Q: What does hybrid DFT (HSE06) give for intermetallic Cu$_{3}$Ir$_{4}$Ga$_{2}$ [#164]?
A: The volume of the unit cell is 119.2 Å³ and the number of atoms in the cell is 9.

Q: What does DFT (r2SCAN) give for Hf$_{10}$Al$_{6}$N (hafnium aluminum nitride) [#162]?
A: The unit-cell volume is 317.3 Å³ and the number of atoms in the cell is 17.

Task: estimate the SevenNet-l3i5 (machine-learned potential) result for HgCu$_{3}$S$_{3}$Te [#160].
Answer: conventional cell volume (hexagonal axes, Z = 3) 500.7 Å³ and volume per atom 20.86 Å³

Q: What does DFT (r2SCAN) give for Zr5Ti3Co2Ag6 [I4mm] (remark: doubtful)?
A: The volume of the conventional unit cell is 576.1 Å³ and the number of atoms in the cell is 32.

Task: estimate the vdW-DF3-opt1 result for Ti2S2SeTe [P3m1].
Answer: unit-cell volume (6 atoms) 125.6 Å³ and volume per atom 20.93 Å³

Q: What does PET-OMat-S (machine-learned potential) give for Mn$_{6}$Fe$_{5}$Ge (manganese iron germanide) [#65]?
A: The volume of the unit cell (24 atoms) is 275.9 Å³.

Q: What does DFT (r2SCAN) give for Ca2AgSn [Fm-3m]?
A: The conventional cell volume (Z = 4) is 424.0 Å³.

Q: What does DFT (r2SCAN) give for CaAl$_{2}$Se$_{4}$ (calcium aluminum selenide) [#82]?
A: The conventional cell volume (14 atoms) is 374.1 Å³.

Task: estimate the r2SCAN+rVV10 result for La$_{2}$Br (lanthanum bromide) [#164].
Answer: unit cell volume (Z = 2) 220.0 Å³

Task: estimate the SCAN+rVV10 result for GaAl$_{3}$Sb$_{4}$ (gallium aluminum antimonide) [#160].
Answer: unit cell volume (hexagonal axes) 697.6 Å³ and number of formula units Z 3

Q: What does r2SCAN+D3(BJ) give for ZrMoS4 [Cm]?
A: The unit-cell volume (Z = 2) is 236.9 Å³.

Task: estimate the SevenNet-l3i5 (machine-learned potential) result for berlinite (AlPO4) [P3121].
Answer: conventional cell volume (18 atoms) 248.1 Å³

Task: estimate the r2SCAN+rVV10 result for Cs$_{2}$SeS [#14].
Answer: unit cell volume (16 atoms) 630.9 Å³ and volume per atom 39.43 Å³

Task: estimate the DFT (r2SCAN) result for CsBaUZrO$_{6}$ [#113].
Answer: conventional cell volume 319.0 Å³ and number of formula units Z 2

Q: What does DFT-PBEsol give for wurtzite zinc telluride [#186]?
A: The unit cell volume (4 atoms) is 111.8 Å³ and the volume per atom is 27.95 Å³.

Task: estimate the vdW-DF2 result for intermetallic HfIr$_{2}$In [#123].
Answer: unit cell volume 74.04 Å³ and number of atoms in the cell 4

Q: What does SCC-DFTB (tight binding) give for hcp Ag [P63/mmc]?
A: The conventional cell volume (2 atoms) is 38.59 Å³.

Task: estimate the r2SCAN+SOC result for Ti6In2Se [Fm-3m].
Answer: volume of the conventional unit cell (36 atoms) 678.7 Å³

Q: What does DFT-PBE give for Ge$_{3}$Si [#115]?
A: The volume of the conventional unit cell is 91.28 Å³, the number of formula units Z is 1 and the volume per atom is 22.82 Å³.

Task: estimate the hybrid DFT (HSE06) result for CuBe2AlSe4 [Pc].
Answer: unit cell volume (Z = 2) 309.6 Å³ and volume per atom 19.35 Å³

Task: estimate the hybrid DFT (HSE06) result for BaHgO2 [R-3m].
Answer: unit cell volume (hexagonal axes) 287.0 Å³ and number of formula units Z 3

Task: estimate the DFT (r2SCAN) result for Hg2Zn3STe4 [R3m].
Answer: cell volume (hexagonal axes) 880.4 Å³, number of formula units Z 3 and volume per atom 29.35 Å³

Task: estimate the DFT (LDA) result for calcium disulfide [#15].
Answer: unit-cell volume 248.0 Å³ and number of atoms in the cell 12

Q: What does r2SCAN+rVV10 give for 2H-tungsten diselenide?
A: The unit cell volume (6 atoms) is 124.0 Å³.

Q: What does DFT (r2SCAN) give for TiAsS [Immm]?
A: The conventional cell volume (Z = 4) is 201.8 Å³.

Task: estimate the DFT (r2SCAN) result for RhAg5 [P4/mmm].
Answer: unit-cell volume (Z = 1) 99.81 Å³ and volume per atom 16.64 Å³

Q: What does DFT (r2SCAN) give for intermetallic CoAuAg$_{2}$ [#160]?
A: The volume of the conventional unit cell (hexagonal axes, Z = 3) is 192.1 Å³.

Q: What does DFT-PBE give for InGa5P6 [Cm]?
A: The conventional cell volume is 532.7 Å³ and the number of formula units Z is 2.

Task: estimate the DFT-PBE result for Lu2AsTe [R-3m].
Answer: unit-cell volume (hexagonal axes, Z = 3) 304.6 Å³

Task: estimate the hybrid DFT (HSE06) result for intermetallic Pt$_{3}$ZnGa$_{2}$ [#123].
Answer: unit-cell volume 87.92 Å³ and number of atoms in the cell 6

Q: What does DFT (r2SCAN) give for NaZn$_{4}$SbAs$_{2}$ [#166]?
A: The conventional cell volume (hexagonal axes) is 520.1 Å³, the number of atoms in the cell is 24 and the volume per atom is 21.67 Å³.

Q: What does DFT (r2SCAN) give for Ag7In2 [P-3m1]?
A: The unit cell volume (Z = 1) is 164.9 Å³.